Simulation summary

Compound  Space group  Case  Method  S (600 K, doping 1e+18 cm⁻³) [μV K⁻¹]  S (600 K, doping 1e+19 cm⁻³) [μV K⁻¹]  S (600 K, doping 1e+20 cm⁻³) [μV K⁻¹]  S (600 K, doping 1e+21 cm⁻³) [μV K⁻¹]
Sr3CaTe4  No. 65  n-type conduction  HSE06+SOC  -568  -371  -184  -56
BeZnSi2P4  No. 82  n-type conduction  r2SCAN+SOC  -601  -403  -213  -73